| Compound | Space group | Method | Total magnetic moment per formula unit [μ_B] |
|---|---|---|---|
| orthorhombic CrBaCsN₃ | Cmce, #64 | r2SCAN | 0.00 |
| Y2Sc2C2N | C2/m | r2SCAN | 0.95 |
| Fe3CoAs8 | P2/m | r2SCAN | 0.55 |
| Föppl-structure dilithium peroxide | - | r2SCANh | 0.00 |